CuSbTeSe (space group Pnma, No. 62) | HSE06+D3 | computed direct gap E_g^dir 1.09 eV | ρ 6.62 g cm⁻³ | signed distance to the hull of all other phases (positive above) 32 meV/atom